First-principles data

GFN1-xTB (tight binding) run on Al3As7B2In2 (R3m) finished: volume = 20 Å³ per atom
r²SCAN run on CP3S3Y8 (R-3m) finished: volume = 23 Å³ per atom
PET-OMat-S+D3(BJ) (machine-learned potential) run on Li2Nb6O30Ti7 (P3), -1.5% uniaxial strain along [1-100] finished: volume = 12 Å³ per atom
rev-vdW-DF2 run on 2H-tungsten telluride finished: volume = 26 Å³ per atom
r2SCAN+rVV10 run on Rb2SrPaTe4 (P2/m) finished: volume = 40 Å³ per atom
r2SCAN+rVV10 run on BiOPSr4 (I4mm) finished: volume = 29 Å³ per atom
r2SCAN+rVV10 run on Er3Pd2CuIn3 (P-62m) finished: volume = 20 Å³ per atom
r2SCAN+rVV10 run on CrNi5 (Cmmm) finished: volume = 11 Å³ per atom